At the r²SCAN level, C2HfNZr2 (space group P-3m1) shows a unit cell volume (6 atoms) of 75.35 Å³. According to PBEsol, cubic GeTe (space group Fm-3m) has a unit cell volume of 205.9 Å³ and a number of atoms in the cell of 8.